DFT results

Ba2ZnAsN (P21/m, no. 11), p-type carriers by r²SCAN+SOC (remark: The undoped crystal's own electrons and holes change the coefficient by 10 μV/K or more up to 10¹⁸ per cm³ at 900 K, and the second set's often at heavier doping and lower temperature too. Those values hang on the gap, and on giving electrons and holes the same relaxation time. r2SCAN usually makes a gap too narrow. HSE06 gives these bands a gap of 1.31 eV) -> Seebeck coefficient at 900 K (doping 1e+18 per cm³) 394 μV/K, Seebeck coefficient at 900 K (doping 1e+19 per cm³) 405 μV/K, Seebeck coefficient at 900 K (doping 1e+20 per cm³) 213 μV/K, Seebeck coefficient at 900 K (doping 1e+21 per cm³) 51 μV/K
Ba3Ti2O6 (I4/mmm, no. 139) by r²SCAN+U -> reflectance (450 nm) 14 %, reflectance (550 nm) 15 %, reflectance (633 nm) 14 %, reflectance (650 nm) 13 %